Computed values

C₁₄H₃₀CoN₂O₁₆ (#2); r²SCAN+U+rVV10; electron density of states mass: 7.5 m_e; effective density of conduction states at 300 K: 5.1e+20 per cm³; distance to the next conduction band of its spin: 0.55 eV; distance to the conduction bottom of the other spin: 0.03 eV; hole density of states mass: 15 m_e; effective density of valence states at 300 K: 1.4e+21 per cm³